Sr4BiSe2I (space group P2/m) | r2SCAN | r2SCAN gap without SOC: 0.37 eV